Computed values

hybrid DFT (HSE06) gives monoclinic Ca2Ti2SnSiO10 in C2 (+2.25% biaxial strain parallel to (010)) a lowest optical phonon at the zone centre (negative if imaginary) of -239.7 cm⁻¹.